DFT results

B2 ZrPt by r²SCAN+rVV10 → volume of the unit cell 37.09 Å³, number of atoms in the cell 2
NdOs4Sb12 [Im-3] by r²SCAN → volume of the conventional unit cell (34 atoms) 820.4 Å³
ThS2 [Fm-3m] by HSE → conventional cell volume (12 atoms) 294.8 Å³, volume per atom 24.56 Å³
RbLu3Au2O6 [R-3m] by HSE → conventional cell volume (hexagonal axes) 575.3 Å³, number of atoms in the cell 36, volume per atom 15.98 Å³
LiMg3W2Pd18 [I4mm] by r²SCAN → unit cell volume (Z = 2) 718.6 Å³
SrAuZn2Ga [Imm2] by PBEsol+D3(BJ) → unit cell volume 193.9 Å³, number of atoms in the cell 10, volume per atom 19.39 Å³
WRh4Pt4 [P1] by r²SCAN → unit cell volume 131.1 Å³, number of formula units Z 1
TlLuSe2 [Fd-3m] by r²SCAN+rVV10 → unit cell volume 1751 Å³, number of formula units Z 16
C2H5N3S3 [Cc] by r²SCAN+D3(BJ) → unit cell volume 614.6 Å³, number of atoms in the cell 52
Cu2SbNS8 [C2] by rVV10 → volume of the unit cell (24 atoms) 554.6 Å³
Sr [Fm-3m] by revTPSS → conventional cell volume (4 atoms) 216.8 Å³, volume per atom 54.20 Å³
C20H4B2F10 [P-1] by HSE06+D3 → cell volume V (Z = 1) 404.6 Å³